DFT results

Compound & Space group & Functional & Computed optical absorption onset relative to E$_{g}$ [eV] & Direct-transition absorption onset at α = 10 × 10⁴ cm⁻¹ [eV] & Absorption coefficient at 589 nm from direct transitions [per μm] & Limiting efficiency of a 0.5-micrometre-thick solar cell based on the direct absorption spectrum [%] \\
\hline
Sb$_{2}$OSe$_{2}$ & C2/m & r²SCAN+rVV10 shifted to the HSE06 gap & 0.12 & 2.38 & 3.2 & 27.3 \\
Cu5O4(AsO4)2 & P-1 & r²SCAN shifted to the HSE06 gap & 0.16 & 2.11 & 9.5 & 23.1 \\
Ti$_{2}$Rb$_{3}$Br$_{9}$ & Cmc2$_{1}$ & r²SCAN+U+rVV10 shifted to the HSE06 gap & 0.19 & 3.79 & 0.00 & 9.2 \\
ordered SnTe$_{0.5}$S$_{0.5}$ & Pmc2$_{1}$ & r²SCAN+rVV10 shifted to the HSE06 gap & 0.93 & 1.55 & 54 & 6.6 \\